According to DFT (r2SCAN), Sc2InN3 (space group Immm) has a lowest q = 0 optical phonon frequency ν_opt (minus sign if imaginary) of 141.8 cm-1, an average linear CTE at 300 K of 8.310 ppm/K, an average Grüneisen parameter at 300 K of 1.841, a Cp at 300 K of 119.34 J/(mol K) and a 298.15 K entropy of 110.64 J/(mol K).

According to PBEsol+DMFT, Cr3NiP4 (space group P-1) (remark: not the ground state) has a Sommerfeld coefficient γ of 34.352 mJ/(mol K²).